At the r²SCAN level, the (101) face of Ni5Cr in P4/mmm (9.5 Å thin film) (remark: doubtful) shows a mean distance to the closest neighbouring atom of 2.408 Å, an extent of the slab's atomic coordinates along the surface normal of 8.602 Å and a closest atom–atom distance of 2.362 Å.
At the r²SCAN level, B2NP in I-42d (+2% uniaxial deformation along [100], cell otherwise fixed) shows a mean distance to the closest neighbouring atom of 1.724 Å, a d_min(B–first shell) of 1.650 Å and a longest B–neighbour distance in the first coordination sphere of 1.660 Å.
According to r²SCAN, Zr6TiY in P-6m2 (cell parameters taken from ScTiZr6) has a mean distance to the closest neighbouring atom of 3.135 Å and a ⟨d_NN⟩ (Y site, 12-fold coordination) of 3.193 Å.
At the GGA-PBEsol level, Au2Ca2AsP in P3m1 (sheared by +5.4% between the [0001] and [11-20] axes) shows a mean distance to the closest neighbouring atom of 2.681 Å, a d_min(Ca–first shell) of 3.062 Å and a longest Ca–neighbour distance in the first coordination sphere of 3.285 Å.